With DFT (r2SCAN), we obtain for Gd3YC2Te2 in #156 a volume of 23 Å³ per atom.